Formula, Space group, Functional, Result
CsYCdSe3, Cmcm, r²SCAN+rVV10, "square root of the a-axis mean-square displacement of Cd at 298 K 0.112 Å; root-mean-square displacement of cadmium atoms along b at 298 K 0.143 Å; u_rms,∥c(Cd, 298 K) 0.103 Å; square root of the a-axis mean-square displacement of Se at 298 K 0.105 Å; root-mean-square displacement of selenium atoms along b at 298 K 0.116 Å; u_rms,∥c(Se, 298 K) 0.105 Å"
triclinic CuMgP₂O₇, P1̄, r2SCAN, "square root of the a-axis mean-square displacement of Cu at 298 K 0.081 Å; root-mean-square displacement of copper atoms along b at 298 K 0.069 Å; u_rms,∥c(Cu, 298 K) 0.107 Å; square root of the a-axis mean-square displacement of Mg at 298 K 0.075 Å; root-mean-square displacement of magnesium atoms along b at 298 K 0.070 Å; u_rms,∥c(Mg, 298 K) 0.085 Å"
monoclinic Ba₂Sb₂O₅, P2₁/c, r2SCAN, "square root of the a-axis mean-square displacement of O at 298 K 0.124 Å; root-mean-square displacement of oxygen atoms along b at 298 K 0.119 Å; u_rms,∥c(O, 298 K) 0.133 Å"
monoclinic BaCo₂Si₂O₇, C2/c, r²SCAN+U, "square root of the a-axis mean-square displacement of Ba at 298 K 0.109 Å; root-mean-square displacement of barium atoms along b at 298 K 0.099 Å; u_rms,∥c(Ba, 298 K) 0.083 Å; square root of the a-axis mean-square displacement of Co at 298 K 0.097 Å; root-mean-square displacement of cobalt atoms along b at 298 K 0.085 Å; u_rms,∥c(Co, 298 K) 0.083 Å"
orthorhombic Ba₄Ir₃O₁₀, Cmce, r2SCAN, "square root of the a-axis mean-square displacement of O at 298 K 0.104 Å; root-mean-square displacement of oxygen atoms along b at 298 K 0.098 Å; u_rms,∥c(O, 298 K) 0.103 Å"
LiMnFeF6, P321, r²SCAN+U, "u_rms,∥c(Li, 298 K) 0.139 Å; u_rms,⊥c(Li, 298 K) 0.131 Å; u_rms,∥c(Mn, 298 K) 0.091 Å; u_rms,⊥c(Mn, 298 K) 0.094 Å; u_rms,∥c(Fe, 298 K) 0.094 Å; u_rms,⊥c(Fe, 298 K) 0.085 Å"
tetragonal Ba₂HfVO₆, I4/mmm, r²SCAN+U, "u_rms,∥c(Ba, 298 K) 0.072 Å; u_rms,⊥c(Ba, 298 K) 0.071 Å; u_rms,∥c(Hf, 298 K) 0.058 Å; u_rms,⊥c(Hf, 298 K) 0.053 Å; u_rms,∥c(V, 298 K) 0.057 Å; u_rms,⊥c(V, 298 K) 0.060 Å"
inverse weberite MnFeF₅·2H₂O, -, r²SCAN+U, "square root of the a-axis mean-square displacement of F at 298 K 0.112 Å; root-mean-square displacement of fluorine atoms along b at 298 K 0.131 Å; u_rms,∥c(F, 298 K) 0.139 Å"
rhombohedral CsCr(CO₃)₂, R3̄, r²SCAN+U, "u_rms,∥c(Cs, 298 K) 0.110 Å; u_rms,⊥c(Cs, 298 K) 0.141 Å; u_rms,∥c(Cr, 298 K) 0.098 Å; u_rms,⊥c(Cr, 298 K) 0.066 Å; u_rms,∥c(C, 298 K) 0.098 Å; u_rms,⊥c(C, 298 K) 0.076 Å"
tetragonal Pd₅AgP, P4/mmm, r2SCAN, "u_rms,∥c(Pd, 298 K) 0.079 Å; u_rms,⊥c(Pd, 298 K) 0.085 Å; u_rms,∥c(Ag, 298 K) 0.079 Å; u_rms,⊥c(Ag, 298 K) 0.084 Å; u_rms,∥c(P, 298 K) 0.083 Å; u_rms,⊥c(P, 298 K) 0.076 Å"
rhombohedral NiCr₂TiO₆, R3, r²SCAN+U, "u_rms,∥c(Ni, 298 K) 0.065 Å; u_rms,⊥c(Ni, 298 K) 0.060 Å; u_rms,∥c(Cr, 298 K) 0.055 Å; u_rms,⊥c(Cr, 298 K) 0.054 Å; u_rms,∥c(Ti, 298 K) 0.058 Å; u_rms,⊥c(Ti, 298 K) 0.057 Å"
CuNi3O4, Cmmm, r²SCAN+U, "square root of the a-axis mean-square displacement of Cu at 298 K 0.061 Å; root-mean-square displacement of copper atoms along b at 298 K 0.078 Å; u_rms,∥c(Cu, 298 K) 0.061 Å; square root of the a-axis mean-square displacement of Ni at 298 K 0.060 Å; root-mean-square displacement of nickel atoms along b at 298 K 0.069 Å; u_rms,∥c(Ni, 298 K) 0.061 Å"
YMn8Fe4, Cm, r2SCAN, "square root of the a-axis mean-square displacement of Fe at 298 K 0.073 Å; root-mean-square displacement of iron atoms along b at 298 K 0.068 Å; u_rms,∥c(Fe, 298 K) 0.074 Å"
monoclinic K₄(CO₃)₂·3H₂O, C2/c, r²SCAN+rVV10, "square root of the a-axis mean-square displacement of C at 298 K 0.112 Å; root-mean-square displacement of carbon atoms along b at 298 K 0.115 Å; u_rms,∥c(C, 298 K) 0.112 Å; square root of the a-axis mean-square displacement of O at 298 K 0.171 Å; root-mean-square displacement of oxygen atoms along b at 298 K 0.148 Å; u_rms,∥c(O, 298 K) 0.170 Å"
hexagonal V₃GaC₂, P6₃/mmc, r2SCAN, "u_rms,∥c(V, 298 K) 0.052 Å; u_rms,⊥c(V, 298 K) 0.051 Å; u_rms,∥c(Ga, 298 K) 0.057 Å; u_rms,⊥c(Ga, 298 K) 0.084 Å; u_rms,∥c(C, 298 K) 0.060 Å; u_rms,⊥c(C, 298 K) 0.056 Å"
Zn(AsF6)2, P-1, r²SCAN+rVV10, "square root of the a-axis mean-square displacement of Zn at 298 K 0.113 Å; root-mean-square displacement of zinc atoms along b at 298 K 0.101 Å; u_rms,∥c(Zn, 298 K) 0.122 Å; square root of the a-axis mean-square displacement of As at 298 K 0.108 Å; root-mean-square displacement of arsenic atoms along b at 298 K 0.096 Å; u_rms,∥c(As, 298 K) 0.109 Å"